We ran r2SCAN+rVV10 on hexagonal CdTe (11$\bar{2}$0) (top layer CdTe, then CdTe, from the bulk band edges) and found that its E$_{vac}$ − E$_{VBM}$ is 5.46 eV. Measurements on CdTe (F-43m) find a surface ionisation energy of 5.8 eV.

We ran r2SCAN on half-Heusler HfIrSb (110) [#216] and found that its E$_{vac}$ − E$_{VBM}$ is 4.13 eV.

When the (0001) surface of In6MoO12 [R-3] is calculated with r2SCAN, the E$_{vac}$ − E$_{VBM}$ is 7.13 eV.

We ran HSE06 on orthorhombic BaP$_4$Te$_2$ (001) [#62] (top layer P, then P and BaTe, from the bulk band edges) and found that its E$_{vac}$ − E$_{VBM}$ is 5.26 eV.

When monoclinic In$_2$TiF$_6$ (010) [#12] (11.3 Å thick layer) is calculated with HSEsol, the E$_{vac}$ − E$_{VBM}$ is 6.54 eV.

When rhombohedral KGdS$_2$ (0001) [#166] (top layer half a layer of K, then S, from the bulk band edges) is calculated with r2SCAN+rVV10, the E$_{vac}$ − E$_{VBM}$ is 2.19 eV.

When monoclinic TaOI$_2$Cl (20$\bar{1}$) [#12] is calculated with r2SCAN+rVV10, the E$_{vac}$ − E$_{VBM}$ is 6.26 eV.

We ran HSE06 on tetragonal Al$_2$SnTe (101) [#122] (top layer half a layer of Al, then Te, from the bulk band edges) and found that its E$_{vac}$ − E$_{VBM}$ is 5.23 eV.